Simulation summary

With HSE06 + SOC, we obtain for the InAs–InPSb (Sb content 37.5%) heterointerface on InAs(001) an electron barrier from the first layer into the second of 0.445 eV, a hole barrier from the first layer into the second of -0.214 eV, a calculated first layer's gap of 0.300 eV and a calculated second layer's gap of 0.531 eV.
Calculations on the ZnCdSe (Zn content 68.75%)–ZnSe heterointerface on GaAs(001) with HSE06 + SOC yield an electron barrier from the first layer into the second of 0.347 eV, a hole barrier from the first layer into the second of 0.082 eV, a calculated first layer's gap of 1.890 eV and a calculated second layer's gap of 2.318 eV.